Calculations on YNi₄In₈ in I4/mmm with r2SCAN meta-GGA yield an Y 4d partial density of states at the Fermi level per eV per Y atom of 0.65, a Ni 3d partial density of states at the Fermi level per eV per Ni atom of 0.55, an In 5s partial density of states at the Fermi level per eV per In atom of 0.046 and an In 5p partial density of states at the Fermi level per eV per In atom of 0.18. Calculations on Co₂TiSn in P6₃/mmc with r2SCAN meta-GGA yield a Co 3d partial density of states at the Fermi level per eV per Co atom of 0.093, a Ti 3d partial density of states at the Fermi level per eV per Ti atom of 0.49, a Sn 5s partial density of states at the Fermi level per eV per Sn atom of 0.006 and a Sn 5p partial density of states at the Fermi level per eV per Sn atom of 0.062. Calculations on Y₂CoPt₃Ga₄ in P-4m2 with r2SCAN meta-GGA yield an Y 4d partial density of states at the Fermi level per eV per Y atom of 0.75, a Co 3d partial density of states at the Fermi level per eV per Co atom of 0.83, a Pt 5d partial density of states at the Fermi level per eV per Pt atom of 0.28, a Ga 4s partial density of states at the Fermi level per eV per Ga atom of 0.048 and a Ga 4p partial density of states at the Fermi level per eV per Ga atom of 0.50. With r2SCAN meta-GGA, we obtain for Co₃Zn₂Ga₂ in R-3m a Co 3d partial density of states at the Fermi level per eV per Co atom of 0.93, a Zn 3d partial density of states at the Fermi level per eV per Zn atom of 0.018, a Ga 4s partial density of states at the Fermi level per eV per Ga atom of 0.046 and a Ga 4p partial density of states at the Fermi level per eV per Ga atom of 0.21.